Simulation summary

[PBEsol+U+SOC] Pr5P4S (Immm) (remark: another spin order may be lower): magnetic moment = 9.96 μB per formula unit
[DFT (r2SCAN)] nickel aluminum telluride Ni13Al2Te5 (I4/m) (remark: the magnetic order is undecided): magnetic moment = 0.00 μB per formula unit